According to optB88-vdW, Co on the Ir site (CoIr) (site 1 of 2) in Ir2Si (Pnma, #62) (1 in 16) has a mean density of states in a window of roughly ±0.4 eV centred on EF of 0.530 states/eV per atom.
According to r²SCAN+SOC, Au on the Ga site (AuGa) in CaZn2GaSi (I-4m2, #119) (1 in 5) has a mean density of states in a window of roughly ±0.4 eV centred on EF of 0.257 states/eV per atom.
According to SOGGA11, Zr4Ta4Al3Ga (Amm2, #38) has a mean density of states in a window of roughly ±0.4 eV centred on EF of 0.874 states/eV per atom.
At the LAK level, a neutral C interstitial defect (C(i)) in Cr8Ru (I4/mmm, #139) (27-atom cell) shows a mean density of states in a window of roughly ±0.4 eV centred on EF of 0.843 states/eV per atom.
According to TASK, Ag2AsPSe2 (P21/m, #11) (1 + 1 superlattice) (remark: doubtful: the average over energy may be far from the value at the Fermi level itself, and can even change the other way) has a mean density of states in a window of roughly ±0.4 eV centred on EF of 0.140 states/eV per atom.
According to rev-vdW-DF2, Sn5Te6 (R-3m, #166) has a mean density of states in a window of roughly ±0.4 eV centred on EF of 0.482 states/eV per atom.
At the r²SCAN level, a neutral B vacancy (9-fold site) in TaRuB (Pmma) (36-atom cell) shows a mean density of states in a window of roughly ±0.4 eV centred on EF of 0.413 states/eV per atom.
At the AM05 level, a neutral Ru-on-Pt antisite defect (RuPt) (5-fold site) in Ca2RuPt3Si4 (P-4m2, #115) (30-atom cell) shows a mean density of states in a window of roughly ±0.4 eV centred on EF of 0.425 states/eV per atom.
According to HSEsol, La5YAu4Ga2 (I4mm) (remark: doubtful: the average over energy may be far from the value at the Fermi level itself, and can even change the other way) has a mean density of states in a window of roughly ±0.4 eV centred on EF of 0.622 states/eV per atom.
At the PBEsol level, FeBi2O6 (Pnnm, #58) (at 5 GPa) shows a mean density of states in a window of roughly ±0.4 eV centred on EF of 0.353 states/eV per atom, a DOS spin polarization near EF of -25.16 % and a maximum site-projected spin moment of 1.583 μB.
At the PBEsol level, Ga2Se3 (Pbcn) shows a mean density of states in a window of roughly ±0.4 eV centred on EF of 0.294 states/eV per atom.
At the r²SCAN+SOC level, Sn6GeSi5 (Pm, #6) shows a mean density of states in a window of roughly ±0.4 eV centred on EF of 0.055 states/eV per atom.
At the SG4 level, CuPb2As3 (Cc, #9) (+3% biaxial strain in the (010) plane, other dimensions held) shows a mean density of states in a window of roughly ±0.4 eV centred on EF of 0.305 states/eV per atom.
According to HSE06, NbPtGe (P21/m, #11) has a mean density of states in a window of roughly ±0.4 eV centred on EF of 0.362 states/eV per atom.
At the LDA level, Co6Mg3Al2Si (Immm, #71) (at 3 GPa) shows a mean density of states in a window of roughly ±0.4 eV centred on EF of 0.707 states/eV per atom.
According to r²SCAN, SrRu2GeAs (Fmm2) (Fmm2 order) has a mean density of states in a window of roughly ±0.4 eV centred on EF of 0.451 states/eV per atom and an energy relative to the I4mm ordering of 0.107 meV atom⁻¹.
At the EV93 level, La2AsSe (Pmmn) shows a mean density of states in a window of roughly ±0.4 eV centred on EF of 0.446 states/eV per atom.
According to HSE06, HfV2Rh9 (P-3m1) (+1.6% biaxial strain in the (0001) plane, other dimensions held) has a mean density of states in a window of roughly ±0.4 eV centred on EF of 0.451 states/eV per atom, a strain energy of 13.97 meV atom⁻¹ and a mean in-plane stress σ∥ (positive = tensile) of 9.771 GPa.
At the SCAN+rVV10 level, ordered Hf0.5Zr0.5Fe2 (P-3m1, #164) shows a mean density of states in a window of roughly ±0.4 eV centred on EF of 0.591 states/eV per atom, a DOS spin polarization near EF of -10.80 % and a maximum site-projected spin moment of 2.497 μB.
According to PBEsol, NpAlGa (P6/mmm, #191) (P6/mmm order with 40% unlike pairs) has a mean density of states in a window of roughly ±0.4 eV centred on EF of 1.564 states/eV per atom, a DOS spin polarization near EF of 39.49 %, a maximum site-projected spin moment of 3.084 μB and an energy difference ΔE with respect to the P6/mmm arrangement having 20% dissimilar-atom pairs of 0.278 meV atom⁻¹.
According to HISS+SOC, NbMo15 (Pm-3m, #221) has a mean density of states in a window of roughly ±0.4 eV centred on EF of 0.402 states/eV per atom.
According to vdW-DF, SnTiPtSe6 (P-31m, #162) has a mean density of states in a window of roughly ±0.4 eV centred on EF of 0.261 states/eV per atom.
At the PBEsol level, AuZn (P4/nmm, #129) (on the lattice of AuAl) shows a mean density of states in a window of roughly ±0.4 eV centred on EF of 0.331 states/eV per atom.
According to r²SCAN, In on the Ge site (InGe) in SrPdCuGe2 (I-4m2, #119) (1 in 10) has a mean density of states in a window of roughly ±0.4 eV centred on EF of 0.417 states/eV per atom.
According to OFR2, Ta2GaC MAX phase has a mean density of states in a window of roughly ±0.4 eV centred on EF of 0.358 states/eV per atom.
According to r²SCAN, Pd3Te8 (R-3) (at 4 GPa) has a mean density of states in a window of roughly ±0.4 eV centred on EF of 0.479 states/eV per atom.
According to WC, Ta2NiRh (Pmm2, #25) (1 + 1 superlattice) has a mean density of states in a window of roughly ±0.4 eV centred on EF of 0.946 states/eV per atom.
According to HSE06, Ca on the Mg site (Ca(Mg)) in MgV2O4 (I41/amd, #141) (1 in 4) (remark: not the ground state) has a mean density of states in a window of roughly ±0.4 eV centred on EF of 0.001 states/eV per atom, a M_tot per cell of 16 μB and a maximum site-projected spin moment of 1.667 μB.
According to mBEEF, a neutral Ti-on-Mg antisite defect (TiMg) (site 2 of 2) in Mg7TiH16 (Fm-3m, #225) (24-atom cell) has a mean density of states in a window of roughly ±0.4 eV centred on EF of 0.088 states/eV per atom, a M_tot per cell of 2.997 μB and a maximum site-projected spin moment of 1.110 μB.
According to WC, NiPdSi4 (P4/mmm) (remark: doubtful) has a mean density of states in a window of roughly ±0.4 eV centred on EF of 0.310 states/eV per atom.
At the r²SCAN-L level, W2Mo7Pt3 (Pm, #6) shows a mean density of states in a window of roughly ±0.4 eV centred on EF of 0.828 states/eV per atom.
According to r²SCAN, a neutral vacant Al site (VAl) (4-fold site) in Ba2Au2Al6Si3 (I4mm, #107) (26-atom cell) has a mean density of states in a window of roughly ±0.4 eV centred on EF of 0.255 states/eV per atom.